Y3HfFe8 (space group R3m) by r2SCAN -> electrons per atom (filled shells, Y 4d) 2.4, band centre from the Fermi level (filled shells, Y 4d) -1.80 eV, electrons per atom (filled shells, Hf 5d) 3.0, band centre from the Fermi level (filled shells, Hf 5d) -1.86 eV, electrons per atom (filled shells, Fe 3d) 6.8, band centre from the Fermi level (filled shells, Fe 3d) -2.05 eV
AuCuNi (space group Cmcm) by r2SCAN -> electrons per atom (filled shells, Ni 3d) 8.9, band centre from the Fermi level (filled shells, Ni 3d) -1.27 eV, electrons per atom (filled shells, Cu 3d) 9.8, band centre from the Fermi level (filled shells, Cu 3d) -2.60 eV, electrons per atom (filled shells, Au 5d) 9.7, band centre from the Fermi level (filled shells, Au 5d) -4.98 eV
Ga₄In₃Mg₂ (space group P1̄) by r2SCAN -> electrons per atom (filled shells, Ga 4p) 2.4, band centre from the Fermi level (filled shells, Ga 4p) -3.52 eV
AgCrF₆ (space group P1̄) by r2SCAN+U+rVV10 -> electrons per atom (filled shells, Ag 4d) 9.3, band centre from the valence band top (filled shells, Ag 4d) -2.29 eV, electrons per atom (filled shells, Cr 3d) 3.7, band centre from the valence band top (filled shells, Cr 3d) -3.51 eV, electrons per atom (filled shells, F 2p) 5.5, band centre from the valence band top (filled shells, F 2p) -3.50 eV
La6NiRhIr2 (space group R3) by r2SCAN -> electrons per atom (filled shells, Rh 4d) 8.4, band centre from the Fermi level (filled shells, Rh 4d) -2.62 eV, electrons per atom (filled shells, Ir 5d) 8.0, band centre from the Fermi level (filled shells, Ir 5d) -2.79 eV
SrPd2InSi (space group P4/nmm) by r2SCAN -> electrons per atom (filled shells, Pd 4d) 9.4, band centre from the Fermi level (filled shells, Pd 4d) -3.53 eV, electrons per atom (filled shells, In 5s) 1.2, band centre from the Fermi level (filled shells, In 5s) -5.63 eV, electrons per atom (filled shells, In 5p) 2.2, band centre from the Fermi level (filled shells, In 5p) -2.85 eV
Sc6ZnIn (space group P4/mmm) by r2SCAN -> electrons per atom (filled shells, Sc 3d) 1.9, band centre from the Fermi level (filled shells, Sc 3d) -0.99 eV, electrons per atom (filled shells, Zn 3d) 9.9, band centre from the Fermi level (filled shells, Zn 3d) -6.70 eV, electrons per atom (filled shells, In 5s) 1.3, band centre from the Fermi level (filled shells, In 5s) -5.85 eV
CoFeSn₄ (space group I422) by r2SCAN -> electrons per atom (filled shells, Fe 3d) 6.8, band centre from the Fermi level (filled shells, Fe 3d) -2.67 eV, electrons per atom (filled shells, Co 3d) 7.9, band centre from the Fermi level (filled shells, Co 3d) -2.20 eV, electrons per atom (filled shells, Sn 5s) 1.5, band centre from the Fermi level (filled shells, Sn 5s) -7.31 eV